First-principles data

* chalcopyrite CdSnAs2 in I-42d, #122: r2SCAN+rVV10 averaged Cd self-IFC 89 N/m, averaged Sn self-IFC 163 N/m, averaged As self-IFC 145 N/m
* CaNbV2N5 in Cmcm: DFT (r2SCAN) mass density 5.31 g/cm³, energy relative to competing phases 82 meV per atom, cohesive energy of the solid 5.81 eV per atom, density of states at the Fermi level 0.32 per eV per atom